First-principles data

K₂BaSiO₄ (I4/mcm, tetragonal) (element: Si) was studied in PBEsol, harmonic, at constant volume, where its constant-volume heat capacity at 298 K (PBEsol, harmonic approximation) equals 158.4 J/(mol K).
Ta3ReTc2 (P-3m1) was studied in PBEsol, harmonic, at constant volume, where its constant-volume heat capacity at 298 K (PBEsol, harmonic approximation) equals 140.4 J/(mol K).
Rb₂Sr(TeO₃)₂ (R3̄, rhombohedral) was studied in PBEsol, harmonic, at constant volume, where its constant-volume heat capacity at 298 K (PBEsol, harmonic approximation) equals 232 J/(mol K).
UCo₂B₂ (I4/mmm, tetragonal) was studied in PBEsol, harmonic, at constant volume, where its constant-volume heat capacity at 298 K (PBEsol, harmonic approximation) equals 102.0 J/(mol K).
LiNiAl₂ (Fm3̄m, cubic) (element: Li) was studied in PBEsol, harmonic, at constant volume, where its constant-volume heat capacity at 298 K (PBEsol, harmonic approximation) equals 83.6 J/(mol K).
Within PBEsol, harmonic, at constant volume, Ir₂BeSi (Fm3̄m, cubic) is found to have a constant-volume heat capacity at 298 K (PBEsol, harmonic approximation) of 87.2 J/(mol K).
Within PBEsol, harmonic, at constant volume, HfTiMoB₂ (Amm2, orthorhombic) is found to have a constant-volume heat capacity at 298 K (PBEsol, harmonic approximation) of 97.0 J/(mol K).
Within PBEsol, harmonic, at constant volume, LiUO₂(BO₃) (P1, triclinic) is found to have a constant-volume heat capacity at 298 K (PBEsol, harmonic approximation) of 140.0 J/(mol K).
Ca₄LaN₃ (R3̄m, rhombohedral) was studied in PBEsol, harmonic, at constant volume, where its constant-volume heat capacity at 298 K (PBEsol, harmonic approximation) equals 179.2 J/(mol K).
Ca₂TiGeO₆ (R3̄, rhombohedral) was studied in PBEsol, harmonic, at constant volume, where its constant-volume heat capacity at 298 K (PBEsol, harmonic approximation) equals 194 J/(mol K).
RaCd₂As₂ (I4/mmm, tetragonal) was studied in PBEsol, harmonic, at constant volume, where its constant-volume heat capacity at 298 K (PBEsol, harmonic approximation) equals 122.0 J/(mol K).
Ho₃ScAs₄ (Pm3̄m, cubic) (element: Sc) was studied in PBEsol, harmonic, at constant volume, where its constant-volume heat capacity at 298 K (PBEsol, harmonic approximation) equals 190.4 J/(mol K).
Within PBEsol, harmonic, at constant volume, BaSiN₂ (Cmce, orthorhombic) is found to have a constant-volume heat capacity at 298 K (PBEsol, harmonic approximation) of 70.4 J/(mol K).
Within PBEsol, harmonic, at constant volume, Ba₃TiS₅ (I4/mcm, tetragonal) (element: Ba) is found to have a constant-volume heat capacity at 298 K (PBEsol, harmonic approximation) of 207.9 J/(mol K).
Within PBEsol, harmonic, at constant volume, MgGa (Pm3̄m, cubic) is found to have a constant-volume heat capacity at 298 K (PBEsol, harmonic approximation) of 47.6 J/(mol K).
Within PBEsol, harmonic, at constant volume, CsErZnTe₃ (Cmcm, orthorhombic) is found to have a constant-volume heat capacity at 298 K (PBEsol, harmonic approximation) of 146.4 J/(mol K).
Within PBEsol, harmonic, at constant volume, HfSi (Cmcm, orthorhombic) is found to have a constant-volume heat capacity at 298 K (PBEsol, harmonic approximation) of 44.0 J/(mol K).
Within PBEsol, harmonic, at constant volume, KBaAlF₆ (F4̄3m, cubic) is found to have a constant-volume heat capacity at 298 K (PBEsol, harmonic approximation) of 189.9 J/(mol K).
Within PBEsol, harmonic, at constant volume, RbMo₃Te₃ (P6₃/m, hexagonal) is found to have a constant-volume heat capacity at 298 K (PBEsol, harmonic approximation) of 165.9 J/(mol K).
Au₂Be (I4/mmm, tetragonal) (element: Au) was studied in PBEsol, harmonic, at constant volume, where its constant-volume heat capacity at 298 K (PBEsol, harmonic approximation) equals 69.3 J/(mol K).
Within PBEsol, harmonic, at constant volume, Re₃SnAs₆ (I4/mmm, tetragonal) (element: Sn) is found to have a constant-volume heat capacity at 298 K (PBEsol, harmonic approximation) of 232 J/(mol K).
Within PBEsol, harmonic, at constant volume, ScGe (Cmcm, orthorhombic) (element: Ge) is found to have a constant-volume heat capacity at 298 K (PBEsol, harmonic approximation) of 46.4 J/(mol K).
ZrPtSn (Pnma, orthorhombic) (element: Sn) was studied in PBEsol, harmonic, at constant volume, where its constant-volume heat capacity at 298 K (PBEsol, harmonic approximation) equals 71.7 J/(mol K).
Ba2Y5Mg6 (I4/mmm) (element: Ba) was studied in PBEsol, harmonic, at constant volume, where its constant-volume heat capacity at 298 K (PBEsol, harmonic approximation) equals 311 J/(mol K).